According to r²SCAN, As₄MnRu [P2/m] has a mean density of states in a window of roughly ±0.4 eV centred on EF of 0.303 states/eV per atom, a spin polarisation near the Fermi level of -44.40 % and a max. atomic spin moment ms of 2.726 Bohr magnetons.